First-principles data

## PbSnInFe<sub>3</sub> [Amm2, No. 38]
r2SCAN results
unit-cell volume (Z = 2): 228.8 Å³
volume per atom: 19.06 Å³